First-principles data

According to r2SCAN, a gold interstitial in glassy O-Zr (33.3 at.% Zr, balance O) (site average, E_F = E_v, relative to fcc Au metal) (remark: the same calculation in HSE06 failed its lab check; a learned potential made the glass) has a formation energy in charge state +3 of -1.16 eV, a formation energy in charge state +2 of -0.11 eV, a formation energy in charge state +1 of 0.44 eV, a formation energy in charge state 0 of 3.44 eV and a formation energy in charge state -1 of 5.68 eV.